{"compound": "PrOI", "space_group": "P4/nmm", "method": "rev-vdW-DF2", "remark": "4f moments left out", "net magnetic moment [μB/formula unit]": 0.00}
{"compound": "Zr-Ir compound Zr3Ir", "space_group": "#121", "method": "r2SCAN meta-GGA", "net magnetic moment [μB/formula unit]": 0.25}
{"compound": "Rb2LaPuSe4 (rubidium lanthanum plutonium selenide)", "space_group": "#10", "method": "r2SCAN+rVV10", "net magnetic moment [μB/formula unit]": 5.00}
{"compound": "AgBS4Zn2", "space_group": "#111", "method": "r2SCANh", "net magnetic moment [μB/formula unit]": 0.00}